Task: estimate the r2SCAN result for Ba₂Zn₂In (Cmmm).
Answer: wavelength at the reflectance minimum 580 nm and reflectance at the dip 60 %

Q: What does r2SCAN give for Ba₂AuZn₅ (Cmcm)?
A: The wavelength at the reflectance minimum is 410 nm and the reflectance at the dip is 51 %.

Q: What does r2SCAN give for SrIrCuGe₂ (I4̄m2)?
A: The wavelength at the reflectance minimum is 580 nm and the reflectance at the dip is 26 %.

Q: What does r2SCAN give for Cu₃SeS₂ (Cmcm)?
A: The wavelength at the reflectance minimum is 660 nm and the reflectance at the dip is 15 %.

Q: What does r2SCAN give for La₂Ir₃CuAs₄ (P4̄m2)?
A: The wavelength at the reflectance minimum is 510 nm and the reflectance at the dip is 35 %.

Task: estimate the r2SCAN+rVV10 result for CsEuS₂ (R3̄m).
Answer: wavelength at the reflectance minimum 600 nm and reflectance at the dip 12 %

Task: estimate the r2SCAN result for HfGeS (P4/nmm).
Answer: wavelength at the reflectance minimum 690 nm and reflectance at the dip 39 %

Task: estimate the r2SCAN result for La2Rh6P (Fm-3m).
Answer: wavelength at the reflectance minimum 520 nm and reflectance at the dip 38 %

Task: estimate the r2SCAN result for Ba₃Rh₄Si₁₆ (I4/mmm).
Answer: wavelength at the reflectance minimum 410 nm and reflectance at the dip 46 %

Task: estimate the r2SCAN result for Al₅Ge (Cmmm).
Answer: wavelength at the reflectance minimum 740 nm and reflectance at the dip 85 %

Q: What does r2SCAN give for Th₄Pt₃Au (Imm2)?
A: The wavelength at the reflectance minimum is 410 nm and the reflectance at the dip is 35 %.

Task: estimate the r2SCAN result for ScAg8 (I4/mmm).
Answer: wavelength at the reflectance minimum 550 nm and reflectance at the dip 48 %

Q: What does r2SCAN give for TiNi₂Ga₂ (Pmmn)?
A: The wavelength at the reflectance minimum is 600 nm and the reflectance at the dip is 47 %.

Task: estimate the r2SCAN result for Ir₄Zn₃Ga (I4/mmm).
Answer: wavelength at the reflectance minimum 630 nm and reflectance at the dip 35 %

Task: estimate the r2SCAN result for Sc₃Pd₄Cd (R3̄m).
Answer: wavelength at the reflectance minimum 440 nm and reflectance at the dip 27 %

Q: What does r2SCAN give for ScMgZn3 (Cmcm)?
A: The wavelength at the reflectance minimum is 530 nm and the reflectance at the dip is 56 %.